Calculated properties

- Ti₂Rh₆B (Fm3̄m, cubic): PET-OMat-S (machine-learned potential) unit cell volume 490.1 Å³, number of atoms in the cell 36
- Li2Si (R-3m): DFT-r2SCAN cell volume (hexagonal axes) 302.3 Å³, number of atoms in the cell 18
- Ca₂TaWO₆ (P2₁/c, monoclinic): DFT-r2SCAN conventional cell volume (20 atoms) 242.8 Å³
- Al₂SnTe (I4̄2d, tetragonal): HSEsol volume of the conventional unit cell 473.6 Å³, number of formula units Z 4
- hexagonal YH3O3 (P63/m): SevenNet-l3i5+D3(BJ) (machine-learned potential) volume of the unit cell 121.0 Å³, number of formula units Z 2, volume per atom 8.644 Å³
- Cr3BO6 (Pnma): r²SCAN+U unit-cell volume 368.0 Å³, number of atoms in the cell 40
- AlSi (P21/m): r²SCAN+D3(BJ) cell volume V 63.93 Å³, number of atoms in the cell 4
- CaCO₃ (C222₁, orthorhombic): DFT-r2SCAN conventional cell volume 201.2 Å³, number of atoms in the cell 20, volume per atom 10.06 Å³
- ZrCoGe₂ (P4/nmm, tetragonal): DFT-r2SCAN volume of the unit cell 129.2 Å³, number of formula units Z 2, volume per atom 16.15 Å³
- α-Ta: EAM (force field) volume of the conventional unit cell 36.02 Å³, number of atoms in the cell 2, volume per atom 18.01 Å³
- Sr₆SiO₈ (Fm3̄m, cubic): DFT-r2SCAN unit cell volume 981.6 Å³, number of formula units Z 4
- Ta₆SnAu (Pm3̄, cubic): DFT-r2SCAN unit cell volume 144.8 Å³, number of formula units Z 1